Task: estimate the DFT-r2SCAN result for ZrFe4As2 (P42/mnm).
Answer: orbital-resolved DOS at E_F for Zr 4d (eV⁻¹ per Zr atom) 0.55, orbital-resolved DOS at E_F for Fe 3d (eV⁻¹ per Fe atom) 0.73, orbital-resolved DOS at E_F for As 4s (eV⁻¹ per As atom) 0.017 and orbital-resolved DOS at E_F for As 4p (eV⁻¹ per As atom) 0.11

Q: What does DFT-r2SCAN give for Sc2Ni (P-62m)?
A: The orbital-resolved DOS at E_F for Sc 3d (eV⁻¹ per Sc atom) is 1.10 and the orbital-resolved DOS at E_F for Ni 3d (eV⁻¹ per Ni atom) is 0.38.

Task: estimate the DFT-r2SCAN result for NiAs-type BeTe (P63/mmc).
Answer: orbital-resolved DOS at E_F for Te 5s (eV⁻¹ per Te atom) 0.001 and orbital-resolved DOS at E_F for Te 5p (eV⁻¹ per Te atom) 0.13

Q: What does DFT-r2SCAN give for PdIn (P213)?
A: The orbital-resolved DOS at E_F for Pd 4d (eV⁻¹ per Pd atom) is 0.19, the orbital-resolved DOS at E_F for In 5s (eV⁻¹ per In atom) is 0.095 and the orbital-resolved DOS at E_F for In 5p (eV⁻¹ per In atom) is 0.31.

Q: What does DFT-r2SCAN give for Cu13MoSi3S16 (P-43n)?
A: The orbital-resolved DOS at E_F for Cu 3d (eV⁻¹ per Cu atom) is 0.46, the orbital-resolved DOS at E_F for Mo 4d (eV⁻¹ per Mo atom) is 0.25, the orbital-resolved DOS at E_F for Si 3p (eV⁻¹ per Si atom) is 0.033 and the orbital-resolved DOS at E_F for S 3p (eV⁻¹ per S atom) is 0.34.

Q: What does DFT-r2SCAN give for MgPd5Sb (P4/mmm)?
A: The orbital-resolved DOS at E_F for Pd 4d (eV⁻¹ per Pd atom) is 0.15, the orbital-resolved DOS at E_F for Sb 5s (eV⁻¹ per Sb atom) is 0.052 and the orbital-resolved DOS at E_F for Sb 5p (eV⁻¹ per Sb atom) is 0.35.

Q: What does DFT-r2SCAN give for Fe6CoPd12 (R-3)?
A: The orbital-resolved DOS at E_F for Fe 3d (eV⁻¹ per Fe atom) is 0.90, the orbital-resolved DOS at E_F for Co 3d (eV⁻¹ per Co atom) is 0.76 and the orbital-resolved DOS at E_F for Pd 4d (eV⁻¹ per Pd atom) is 0.29.

Q: What does DFT-r2SCAN give for SrZrPd6 (P4/mmm)?
A: The orbital-resolved DOS at E_F for Sr 4d (eV⁻¹ per Sr atom) is 0.30, the orbital-resolved DOS at E_F for Zr 4d (eV⁻¹ per Zr atom) is 0.43 and the orbital-resolved DOS at E_F for Pd 4d (eV⁻¹ per Pd atom) is 0.11.

Task: estimate the r2SCAN+rVV10 result for TaSe3 (P21/m).
Answer: orbital-resolved DOS at E_F for Ta 5d (eV⁻¹ per Ta atom) 0.41 and orbital-resolved DOS at E_F for Se 4p (eV⁻¹ per Se atom) 0.15

Task: estimate the DFT-r2SCAN result for Rb2AgHgF6 (Fm-3m).
Answer: orbital-resolved DOS at E_F for Ag 4d (eV⁻¹ per Ag atom) 1.09, orbital-resolved DOS at E_F for Hg 5d (eV⁻¹ per Hg atom) 0.16 and orbital-resolved DOS at E_F for F 2p (eV⁻¹ per F atom) 0.15

Q: What does DFT-r2SCAN give for Sc3C2Sb (P63/mmc)?
A: The orbital-resolved DOS at E_F for Sc 3d (eV⁻¹ per Sc atom) is 0.37, the orbital-resolved DOS at E_F for C 2p (eV⁻¹ per C atom) is 0.81, the orbital-resolved DOS at E_F for Sb 5s (eV⁻¹ per Sb atom) is 0.025 and the orbital-resolved DOS at E_F for Sb 5p (eV⁻¹ per Sb atom) is 0.35.

Task: estimate the r2SCAN+rVV10 result for RhGeTe4 (Cmc21).
Answer: orbital-resolved DOS at E_F for Rh 4d (eV⁻¹ per Rh atom) 0.25, orbital-resolved DOS at E_F for Ge 4s (eV⁻¹ per Ge atom) 0.020, orbital-resolved DOS at E_F for Ge 4p (eV⁻¹ per Ge atom) 0.057, orbital-resolved DOS at E_F for Te 5s (eV⁻¹ per Te atom) 0.013 and orbital-resolved DOS at E_F for Te 5p (eV⁻¹ per Te atom) 0.34